{"compound": "WS2(0001) deposited on BaTiSi3O9(0001)", "method": "r²SCAN+rVV10 with HSE06 band edges", "valence-band offset (WS2 minus BaTiSi3O9) [eV]": 2.27, "conduction-band offset (WS2 minus BaTiSi3O9) [eV]": -1.30}
{"compound": "Sc2CoIr", "space_group": "P4/mmm", "method": "r2SCAN", "C_abs/V of a small sphere in water (400–700 nm) [μm²/μm³]": 14, "C_abs/V of a small sphere in water (700–1350 nm) [μm²/μm³]": 6.3}